First-principles data

With RPBE, we obtain for a (0 0 1)-oriented surface of potassium manganese nitride KMn₂N₂ (space group I4/mmm) (remark: on (001), next to K and N) a RPBE activation energy for H₂ dissociation from the gas phase of 0.303 eV, a H₂ dissociation TS energy (RPBE) of 0.30 eV and a dissociative chemisorption energy of H₂ with fragments on neighbouring sites at the RPBE level of 0.16 eV.